Calculated properties

r2SCAN+rVV10 predicts that rhombohedral As2Te2Se [R-3m] has a bulk/shear modulus ratio of 1.54, a longitudinal sound velocity vL of 3.32 km/s, a transverse wave speed cT of 1.96 km/s, an average speed of sound of 2.17 km/s, a TD of 216 K and a minimum phonon thermal conductivity of 0.45 W m⁻¹ K⁻¹.
r²SCAN gives hexagonal SrCuBi [P6_3/mmc] a shear modulus μ of 32 GPa and a Young modulus of 78 GPa.